Simulation summary

With r2SCAN+D4, we obtain for C6H5IN2 (#2) a cell volume V of 376.0 Å³ and a number of formula units Z of 2.

Calculations on Ca2ScGaS5 (#36) with r²SCAN yield a unit cell volume of 759.2 Å³ and a number of atoms in the cell of 36.